Computed values

Within DFT-r2SCAN, magnesium aluminate (Imma) is found to have a r2SCAN band gap without spin-orbit coupling of 5.65 eV.

Within PET-OMat-S (machine-learned potential), NaN3 (R-3m) is found to have an enthalpy of formation of -0.20 eV per atom. Experimentally, it has a formation enthalpy of 22 kJ/mol (298 K).

Within DFT-HSE06, AcGe2PaPt2 (P-3m1) is found to have a calculated band gap with SOC of 0.00 eV.

Within r2SCAN+rVV10 with HSE06 band edges, a rhombohedral Ti5Al2C3(0001) contact on cubic HfO2(111) (remark: this method failed a lab check: a barrier's change between two metals on one substrate) is found to have an n-SBH of 1.00 eV and a p-SBH of 4.43 eV.

Within DFT-r2SCAN, TiPt12Ga3 (P4/mmm) is found to have an unscreened Drude plasma frequency ħω_p of 3.44 eV, a smallest principal value of unscreened ħω_p of 3.25 eV, a lowest volume plasmon energy E_p of 21.41 eV, an α_s (opaque sample) of 40 %, a daylight transmission at 10 nm thickness of 10 % and a width of the photon-energy range with hyperbolic dispersion of 0.00 eV.

CaAg2Sn (Pmmn) was studied in DFT-r2SCAN, where its 3d-projected local density of states at the Fermi level per eV per calcium atom equals 0.25, its 4d-projected local density of states at the Fermi level per eV per silver atom equals 0.030, its 5s-projected local density of states at the Fermi level per eV per tin atom equals 0.019 and its 5p-projected local density of states at the Fermi level per eV per tin atom equals 0.28.

Within SevenNet-l3i5 (machine-learned potential), As2Co2Sr (I4/mmm) is found to have a lowest zone-center optical phonon frequency (negative if imaginary) of 93.07 cm^-1.

Within DFT-r2SCAN, Al3RuSc10 (P63/mmc) is found to have an unscreened Drude plasma frequency ħω_p of 1.59 eV, a lowest volume plasmon energy E_p of 13.47 eV, a localized surface plasmon resonance quality factor −ε_1/ε_2 at 633 nm of 0.14, an α_s (opaque sample) of 42 %, a daylight transmission at 10 nm thickness of 25 % and a width of the photon-energy range with hyperbolic dispersion of 0.00 eV.

Within DFT-r2SCAN, CCoSi2WY2 (Cm) is found to have a lightness in the CIE L*a*b* color space of 74, a colour parameter a* of 2, a CIE b* of 0.00 and a chroma (C*_ab) of 2.

Pb3Y (Pm-3m) was studied in DFT-HSE06 (remark: doubtful), where its density of states within about 0.2 eV of the Fermi energy equals 0.467 states/eV per atom and its Fermi velocity averaged over the Fermi surface equals 6.992 10⁵ m/s.

Ac2NiO4 (I4/mmm) (at 300 kelvin) was studied in r2SCAN+U, where its cubic anharmonicity of the forces at classical thermal amplitudes as a percentage of the harmonic term equals 14, its percentage contribution of four-phonon processes to the scattering of heat-carrying phonons equals 19 and its off-diagonal contribution to lattice thermal conductivity in percent equals 13.

AuCu2Zn2 (C2/m) was studied in DFT-r2SCAN, where its ε_2 at 0.5 eV excluding the intraband (Drude) term equals 67, its ε_2 at 0.75 eV excluding the intraband (Drude) term equals 31, its ε_2 at 1 eV excluding the intraband (Drude) term equals 31, its ε_2 at 1.25 eV excluding the intraband (Drude) term equals 23, its ε_2 at 1.5 eV excluding the intraband (Drude) term equals 9.8 and its ε_2 at 2 eV excluding the intraband (Drude) term equals 4.1.

Cu5IrSc6 (Cmmm) was studied in DFT-r2SCAN, where its density of states at the Fermi level equals 0.65 per eV per atom.

Within r2SCAN+rVV10 shifted to the HSE06 gap, niobium oxytrifluoride (P42/mnm) is found to have a refractive index in the long-wavelength limit of 1.85, an electronic dielectric constant of 3.43, a real refractive index (589 nm) of 1.90, a Δn(λ → ∞) of 0.430, a birefringence Δn at 589 nm of 0.493 and an Abbe value of 26.

Within PBE0, Al3PAsSb (P3m1) is found to have a calculated band-gap energy of 1.56 eV.

Within DFT-HSE06, Ag3MnO4 (C2/c) is found to have a calculated minimum vertical gap between the valence and conduction bands of 1.59 eV.